[r²SCAN] orthorhombic potassium scandium molybdenum oxide (K3ScMo3O12) (Pca2_1, #29): nearest-neighbour bond length d(Mo–O) = 1.73 Å, nearest-neighbour bond length d(Sc–O) = 2.07 Å, nearest-neighbour bond length d(K–O) = 2.65 Å
[r²SCAN] monoclinic La-Pd-Zn compound La5Pd5Zn2 (C2/m, #12): ΔEf = -0.72 eV/atom
[r²SCAN] MgGe2 (R-3m): partial DOS of Ge 4s states at EF per eV and Ge atom = 0.055, partial DOS of Ge 4p states at EF per eV and Ge atom = 0.19
[GGA-PBEsol] trigonal molybdenum carbide (Mo2C) (P-31m, #162): cell volume per atom = 12.2 A^3/atom
[HLE17] orthorhombic ordered Cd0.2Mg0.8S0.6Te0.4 (Imm2, #44): electron band mass = 0.30 m_e
[r²SCAN] orthorhombic europium niobium oxide (EuNbO3) (Imma, #74): ε2 at 3 eV excluding the intraband (Drude) term = 0.90, ε2 at 5 eV excluding the intraband (Drude) term = 1.3
[r²SCAN] orthorhombic Sr-Au compound SrAu3 (Pnma, #62): DOS at EF with SOC = 0.27 per eV per atom
[the study of a defect (r²SCAN, against HSE06's band edges)] Zn2GeSiP4 (I-4), Sb on Si's site: ΔHf of the defect at EF = E_VBM + Eg/2 in its most favorable growth limit = 1.24 eV, defect formation energy E_f (most stable site, EF at mid-gap, growth conditions favoring the defect) = 1.24 eV
[HSE] trigonal magnesium aluminum sulfide (Mg2Al2S5) (P-3m1, #164): calculated smallest direct band-gap energy Eg,dir = 3.19 eV
[r²SCAN] Ti2Ni3P3 (Pnma): ΔEf = -0.98 eV/atom
[HSEsol+SOC] rhombohedral Ca1 F6 Ge1 (R-3, #148): calculated band gap = 9.02 eV
[HSE] orthorhombic C1 F1 La1 N2 (Cmcm, #63), inner-shell 1s electrons of N atoms: electron binding energy with the valence band edge Ev taken as zero = 395.45 eV
[r²SCAN] monoclinic indium gallium zinc oxide (InGaZnO4) (P2/m, #10), defect pair of Si substituting for Ga and Ga on the Zn site, an ordered alloy: binding energy of the complex for Ga_{Zn}^• + Si_{Ga}^• -> (Ga_{Zn}-Si_{Ga})^•• (energy released on pairing) = -0.26 eV
[r²SCAN+rVV10] TlAuUSe3 (Cmcm): effective density of states for holes at T = 300 K = 5.5e+19 cm⁻³, separation of the two highest valence bands in the VBM spin channel = 0.00 eV, E_VBM − E_VBM(opposite spin) = 0.46 eV
[r²SCAN] tetragonal Ag2 As2 Si1 (I-42d, #122): ΔEf = -0.01 eV/atom
[GGA-PBEsol] CaCu2O4 (Pmna): VRH shear modulus G = 37.47 GPa, Young's modulus (Voigt–Reuss–Hill average) = 98.05 GPa, νH = 0.308, longitudinal wave velocity of the polycrystalline aggregate = 5.458 km/s, vt (polycrystal) = 2.874 km/s
[HSE] KNa2HfF8 (P2/m): calculated band gap = 4.23 eV
[r²SCAN] orthorhombic Y-Rh-Pt-Au compound YRhPtAu (Pmmm, #47): ΔEf = -0.81 eV/atom
[r²SCAN+rVV10] SrCaZnBi2 (Cmc21): electron effective mass for density of states calculations = 0.43 m_e, conduction band effective density of states Nc at 300 K = 7e+18 cm⁻³, energy offset of the second conduction band from the first = 0.58 eV, hole effective mass = 0.25 m_e, hole DOS mass mdh = 0.50 m_e, effective density of states for holes at T = 300 K = 9e+18 cm⁻³
[r²SCAN] tetragonal strontium niobium oxide (SrNb2O5) (P4/mmm, #123): ΔEf = -2.98 eV/atom
[r²SCAN+rVV10] Na(110) on CoSi2(111) (fluorite structure): work of separation = 1.91 J/m2, work of adhesion (limited to the metal's work of cohesion) = 0.53 J/m2, θc = 0 °, interfacial distance = 2.03 Å
[r²SCAN+rVV10 with HSE06 band edges] orthorhombic ordered ZnTe0.8S0.2 (Imm2, #44), Fe substituting for Zn, site 2a at 0 0 0, in the growth that favours it most: ΔEf(q = +1) with the Fermi energy at the VBM = 0.15 eV, ΔEf(q = 0) with the Fermi energy at the VBM = 0.20 eV, ΔEf(q = -1) with the Fermi energy at the VBM = 1.72 eV
[r²SCAN+rVV10] Sr2NbO4 (I4/mmm): minimum plasma energy over polarizations = 0.29 eV, intermediate-to-maximum principal plasma frequency ratio = 1, solar absorptance of a flat surface = 66 %, T_vis (daylight, 10 nm thick film) = 92 %, localised surface plasmon Q factor (−ε1/ε2) for 633 nm light = 0.00, R at 633 nm = 5 %
[a learned potential] As50Te50 glass (at.%): mass density (ρ) = 5.332 g/cm3, number density = 31.710 atoms/nm³, average coordination = 2.639